Calculated properties

| formula | symmetry | method | result | experimental value |
|---|---|---|---|---|
| Y₁₆Si₃₁P | Fmm2 | r2SCAN meta-GGA | shear modulus 37 GPa; tensile modulus 96 GPa | - |
| Y₂RhIrGa₄ | Amm2 | r2SCAN meta-GGA | shear modulus 34.1 GPa; tensile modulus 92.3 GPa; Poisson's ratio 0.36; mass density 8.59 g cm⁻³; bulk modulus under hydrostatic loading 100 GPa; universal anisotropy index (5G_V/G_R + K_V/K_R − 6) 3.6 | - |
| CaAlTiN₃ | Cc | GGA-PBEsol | shear modulus 61 GPa; tensile modulus 161 GPa | - |
| Co₂VO₃(PO₄) | Cm | r²SCAN+U | shear modulus 45.4 GPa; tensile modulus 122 GPa; Poisson's ratio 0.34; mass density 4.14 g cm⁻³; bulk modulus under hydrostatic loading 125 GPa; universal anisotropy index (5G_V/G_R + K_V/K_R − 6) 0.49 | - |
| ScTiN₂ | P4/mmm | r2SCAN meta-GGA | shear modulus 193 GPa; tensile modulus 461 GPa | - |
| Ba₃BiFe₂O₈ | P-3m1 | r²SCAN+U | shear modulus 37.9 GPa; tensile modulus 99.2 GPa; Poisson's ratio 0.31; mass density 6.11 g cm⁻³; bulk modulus under hydrostatic loading 84.9 GPa; universal anisotropy index (5G_V/G_R + K_V/K_R − 6) 0.50 | - |
| Y₂Ni₃RuSi₄ | P-4m2 | r2SCAN meta-GGA | shear modulus 89.6 GPa; tensile modulus 226 GPa; Poisson's ratio 0.26; mass density 6.27 g cm⁻³; bulk modulus under hydrostatic loading 157 GPa; universal anisotropy index (5G_V/G_R + K_V/K_R − 6) 0.10 | - |
| YZrCo₂Zn | Imm2 | r2SCAN meta-GGA | shear modulus 41.1 GPa; tensile modulus 110 GPa; Poisson's ratio 0.33; mass density 7.09 g cm⁻³; bulk modulus under hydrostatic loading 110 GPa; universal anisotropy index (5G_V/G_R + K_V/K_R − 6) 0.64 | - |
| TiCrRuAl | F-43m | r2SCAN meta-GGA | shear modulus 112 GPa; tensile modulus 278 GPa; Poisson's ratio 0.24; mass density 6.67 g cm⁻³; bulk modulus under hydrostatic loading 178 GPa; universal anisotropy index (5G_V/G_R + K_V/K_R − 6) 0.13 | - |
| Al₂WO₆ | P-31m | r2SCAN meta-GGA | shear modulus 185 GPa; tensile modulus 452 GPa | - |
| Ca₃UO₆ | R-3 | r2SCAN meta-GGA | shear modulus 43 GPa; tensile modulus 114 GPa | - |
| Pt₃Cu₂Zn | P-3m1 | r2SCAN meta-GGA | shear modulus 56.5 GPa; tensile modulus 156 GPa; Poisson's ratio 0.38; mass density 15.8 g cm⁻³; bulk modulus under hydrostatic loading 210 GPa; universal anisotropy index (5G_V/G_R + K_V/K_R − 6) 4.8 | - |
| Er2MgGe2 | P4/mbm | r2SCAN meta-GGA | shear modulus 65.0 GPa; tensile modulus 154 GPa; Poisson's ratio 0.19; mass density 7.76 g cm⁻³; bulk modulus under hydrostatic loading 82.1 GPa; universal anisotropy index (5G_V/G_R + K_V/K_R − 6) 0.32 | - |
| ScAgAu | I4mm | r2SCAN meta-GGA | shear modulus 46.3 GPa; tensile modulus 123 GPa; Poisson's ratio 0.32; mass density 10.5 g cm⁻³; bulk modulus under hydrostatic loading 114 GPa; universal anisotropy index (5G_V/G_R + K_V/K_R − 6) 1.7 | - |
| Cu₂SnS₃ | Imm2 | r2SCAN meta-GGA | shear modulus 29.6 GPa; tensile modulus 78.3 GPa; Poisson's ratio 0.32; mass density 4.74 g cm⁻³; bulk modulus under hydrostatic loading 74.5 GPa; universal anisotropy index (5G_V/G_R + K_V/K_R − 6) 0.93 | Cu2SnS3 (cubic, F-43m): density 4.69 g/cm³ (X-ray density from lattice parameters) |
| Ti₃AlN | Cmcm | r2SCAN meta-GGA | shear modulus 111 GPa; tensile modulus 268 GPa | - |
| ordered Ba₁.₅Sr₀.₅NF | Cm | r2SCAN meta-GGA | shear modulus 24 GPa; tensile modulus 62 GPa | - |
| Tl₂CoMnO₆ | P2₁/c | r²SCAN+U | shear modulus 68 GPa; tensile modulus 181 GPa | - |
| CaPtSb | Pnma | r²SCAN+rVV10 | shear modulus 41.9 GPa; tensile modulus 110 GPa | - |
| WBO₄ | I4₁/amd | r²SCAN+U | shear modulus 129 GPa; tensile modulus 334 GPa | - |
| CaSO₄ | Pnma | r2SCAN meta-GGA | shear modulus 26 GPa; tensile modulus 64 GPa | CaSO4 (anhydrite, Cmcm): shear modulus 29.1 GPa, Young's modulus 87 GPa |
| CuCrTaS₄ | Imma | r2SCAN meta-GGA | shear modulus 43.0 GPa; tensile modulus 113 GPa; Poisson's ratio 0.32; mass density 5.69 g cm⁻³; bulk modulus under hydrostatic loading 102 GPa; universal anisotropy index (5G_V/G_R + K_V/K_R − 6) 0.07 | - |
| Ba₃AuIn | Fmmm | r2SCAN meta-GGA | shear modulus 11.0 GPa; tensile modulus 28.8 GPa; Poisson's ratio 0.31; mass density 6.28 g cm⁻³; bulk modulus under hydrostatic loading 25.1 GPa; universal anisotropy index (5G_V/G_R + K_V/K_R − 6) 0.61 | - |
| MnTiTe4 | P-3m1 | r²SCAN+rVV10 | shear modulus 15.4 GPa; tensile modulus 39.5 GPa; Poisson's ratio 0.28; mass density 6.26 g cm⁻³; bulk modulus under hydrostatic loading 27.5 GPa; universal anisotropy index (5G_V/G_R + K_V/K_R − 6) 2.3 | - |